With r2SCAN+rVV10 shifted to the HSE06 gap, we obtain for C6H6I2N2O (P-1, triclinic) a RI at 589 nm (vibration direction 40° from b) of 1.69, a refractive index for 589 nm light polarised at an angle of 46° to the a-axis of 1.97 and a refractive index n for 589 nm light polarised at 37° to the c axis of 2.81.
With r2SCAN+rVV10 shifted to the HSE06 gap, we obtain for Rb3Na2AuSb2 (R-3m, rhombohedral) an ordinary refractive index at 589 nm of 3.21 and a real part of the refractive index for E ∥ c at 589 nm of 4.65.
With r2SCAN shifted to the HSE06 gap, we obtain for Ca2HfS4 (Pbam, orthorhombic) an index of refraction along a at a wavelength of 589 nm of 2.52, a refractive index n along [010] at λ = 589 nm of 2.52 and a real part of the refractive index for E ∥ c at 589 nm of 2.65.
Calculations on KTlHgF6 (P312) with r2SCAN shifted to the HSE06 gap yield an ordinary refractive index at 589 nm of 1.56 and a real part of the refractive index for E ∥ c at 589 nm of 1.51.
With r2SCAN+rVV10 shifted to the HSE06 gap, we obtain for Pd(NH3)2(NO2)2 (P-1) a refractive index for 589 nm light polarised at an angle of 58° to the a-axis of 1.62, a refractive index n along [010] at λ = 589 nm of 1.94 and a refractive index n for 589 nm light polarised at 31° to the c axis of 2.02.
Calculations on aluminum oxide (Pna21, orthorhombic) with r2SCAN shifted to the HSE06 gap yield an index of refraction along a at a wavelength of 589 nm of 1.71, a refractive index n along [010] at λ = 589 nm of 1.71 and a real part of the refractive index for E ∥ c at 589 nm of 1.70. Experiment gives Al2O3 (corundum, R-3c) a refractive index of 1.763 (single crystal, in the basal plane, ruby). Experiment gives Al2O3 (sapphire, R-3c) a refractive index of 1.77 (single crystal, at 500 nm, along c).
With r2SCAN shifted to the HSE06 gap with spin–orbit coupling, we obtain for Li2Sr3Mg2Bi4 (P-3m1, trigonal) an ordinary refractive index at 589 nm of 4.11 and a real part of the refractive index for E ∥ c at 589 nm of 4.49.
With r2SCAN+rVV10 shifted to the HSE06 gap, we obtain for ZnInAlTe3Se (P1, triclinic) a RI at 589 nm (vibration direction 57° from b) of 3.05, a refractive index n for 589 nm light polarised at 10° to the c axis of 3.19 and a refractive index for 589 nm light polarised at an angle of 45° to the a-axis of 3.42.
Calculations on CaFeSiO4·H2O (Cc) with r2SCAN+U shifted to the HSE06 gap yield a refractive index for 589 nm light polarised at an angle of 30° to the a-axis of 1.70, a refractive index n along [010] at λ = 589 nm of 1.71 and a refractive index n for 589 nm light polarised at 43° to the c axis of 1.71.
With r2SCAN+U shifted to the HSE06 gap, we obtain for MnV4O12 (P1, triclinic) a RI at 589 nm (vibration direction 40° from b) of 2.55, a refractive index n for 589 nm light polarised at 53° to the c axis of 2.73 and a refractive index for 589 nm light polarised at an angle of 33° to the a-axis of 2.83.
With r2SCAN shifted to the HSE06 gap, we obtain for Li3NdBi2S6 (C2/m, monoclinic) a refractive index at 589 nm normal to the ab plane of 2.95, an index of refraction along a at a wavelength of 589 nm of 3.11 and a refractive index n along [010] at λ = 589 nm of 3.13.
With r2SCAN+rVV10 shifted to the HSE06 gap, we obtain for Y6FeBr10 (P-1, triclinic) a refractive index for 589 nm light polarised at an angle of 16° to the a-axis of 2.55, a refractive index n for 589 nm light polarised at 16° to the c axis of 2.59 and a RI at 589 nm (vibration direction 46° from b) of 2.66.
Calculations on LiSbSeS (Cc, monoclinic) with r2SCAN shifted to the HSE06 gap yield a refractive index n along [010] at λ = 589 nm of 1.98, a real part of the refractive index for E ∥ c at 589 nm of 3.38 and a refractive index at 589 nm normal to the bc plane of 3.24.
Calculations on ordered In0.5Ga0.5S (C2/c, monoclinic) with r2SCAN+rVV10 shifted to the HSE06 gap yield a refractive index n for 589 nm light polarised at 4° to the c axis of 3.04, a RI at 589 nm (almost normal to the bc plane) of 3.02 and a refractive index n along [010] at λ = 589 nm of 3.05.
Calculations on DyLuCu2O2Se2 (P4mm) with r2SCAN shifted to the HSE06 gap yield an ordinary refractive index at 589 nm of 2.85 and a real part of the refractive index for E ∥ c at 589 nm of 2.70.
With r2SCAN+rVV10 shifted to the HSE06 gap, we obtain for NaCd2AlSe4 (I-42m, tetragonal) an ordinary refractive index at 589 nm of 2.46 and a real part of the refractive index for E ∥ c at 589 nm of 2.45.